Computed values

Crystal; Space group; Case; Method; Largest dynamically screened local magnetic moment along a single axis in the paramagnetic phase (DMFT) [μ_B]
hexagonal Nb2Se3; P6_322; double counting: fixed, bands: r2scan, kelvin: 600; r²SCAN+DMFT at 600 K with a fixed double counting, paramagnetic; 1.79